1. Y5Ge3 (space group P6_3/mcm), external pressure of 6 GPa: DFT-PBEsol electronic density of states near the Fermi level (within about 0.4 eV) 0.628 states/eV per atom
2. TaV3Mo4 (space group Pmmm), W substituting for V (site 1 of 2), 1 in 12: OFR2 (remark: doubtful: it includes the strain energy of another functional's geometry) substitution energy E_sub -0.01 eV
3. NaLiGeF6 (space group P312): DFT (r2SCAN) ⟨q_Bader⟩(Na) 0.92 e, ⟨q_Bader⟩(Li) 0.92 e, ⟨q_Bader⟩(Ge) 2.80 e, ⟨q_Bader⟩(F) -0.77 e
4. Ir2AgAuSn8 (space group I4/mmm), +2.25% shear, axes [001] and [100]: DFT (r2SCAN) wavenumber of the lowest-lying optical phonon at the Brillouin zone centre (negative if imaginary) 55.04 1/cm